Sc6AsTe3S2 in C2/m by r2SCAN -> states at Fermi level with spin-orbit coupling 0.44 per eV per atom
GaCu2Mg3Y3 in P-62m by r2SCAN -> states at the Fermi level per eV per atom of its element (Y 4d) 1.08, states at the Fermi level per eV per atom of its element (Cu 3d) 0.076, states at the Fermi level per eV per atom of its element (Ga 4s) 0.013, states at the Fermi level per eV per atom of its element (Ga 4p) 0.77
Ra2OsH6 in Fm-3m by r2SCAN -> field gradient Vzz (Ra) 0.00 ×10²¹ V/m², field gradient Vzz (Os) 0.00 ×10²¹ V/m², field gradient Vzz (H) 1.02 ×10²¹ V/m², field gradient's asymmetry (H) 0.00, quadrupole coupling size (H) 0.071 MHz, highest NQR line (H) 0.053 MHz
Cu4SSeTe2 in P3m1, +1% biaxial strain in the (10-10) plane by MACE-MPA-0 (machine-learned potential) -> lowest optical phonon at the zone centre (negative if imaginary) 33.05 cm⁻¹
Al2Ga3V4 in C2/m by r2SCAN -> mean Bader charge (V) 0.44 e, mean Bader charge (Ga) -0.80 e, mean Bader charge (Al) 0.32 e
Al7BN8 in Cm, substitutional Sb impurity at the Al site, site 4b at 0.34 0.24 0.17, in the growth that favours it most by r²SCAN with HSE06 band edges -> formation energy with Fermi level at valence band top (charge +2) -1.32 eV, formation energy with Fermi level at valence band top (charge +1) 1.45 eV, formation energy with Fermi level at valence band top (charge 0) 4.42 eV, formation energy with Fermi level at valence band top (charge -1) 9.16 eV, formation energy with Fermi level at valence band top (charge -2) 13.51 eV, formation energy with Fermi level at valence band top (charge -3) 19.00 eV
CuPd3Y4 in Pmm2 by r2SCAN -> nearest neighbours (Pd–Cu) 2.77 Å, nearest neighbours (Pd–Pd) 2.89 Å, nearest neighbours (Y–Pd) 2.89 Å
Hf3S2Se2Te2 in P3m1, +5.4% shear strain between [1-100] and [0001] by r²SCAN+D3(BJ) -> density of states within about 0.2 eV of the Fermi level 0.153 states/eV per atom, energy relative to the unstrained cell 2.029 meV/atom, shear stress 0.392 GPa
KAlTi2O6 in C2/c by r2SCAN -> energy of formation -3.11 eV/atom
Bi0.61Zr0.31Ba0.08Ox glass by r²SCAN+rVV10 (remark: a learned potential made the glass; the cells have voids; this method failed its lab check; its conductivities tend to be low) -> thermal diffusivity at 300 K 0.262 mm²/s
Dy4Ba3O9 in R32, O vacancy, site 9d at 0.56 0 0 by r²SCAN with HSE06 band edges (remark: further charges may be stable; The perfect crystal gains by a distortion that a defect or a carrier set off in another calculation, so it is probably unstable at 0 K, and these numbers are for the undistorted form) -> zero phonon line (hole capture at charge +1) 3.03 eV, relaxation energy (hole capture at charge +1) 0.98 eV, mean phonon energy (hole capture at charge +1) 37 meV, classical barrier to nonradiative capture (hole capture at charge +1) 1.07 eV, emission peak if radiative (hole capture at charge +1) 2.05 eV, emission width at 300 K (hole capture at charge +1) 0.57 eV
18R-ZnS in R3m by r²SCAN+SOC -> valence spin splitting 0.00 meV, conduction spin splitting 0.00 meV